Computed values

G0W0 from r2SCAN predicts that CdZnInOF₅ (Cmmm) has an onset energy of fast electron-initiated impact ionization (G0W0) of 13.9 eV, an onset energy of fast impact ionization for holes (G0W0) of 12.4 eV, a G0W0 electron lifetime at 15 eV above the CBM of 6.36 fs and a calculated G₀W₀ QP energy gap taken as input to the ionization rates of 4.19 eV.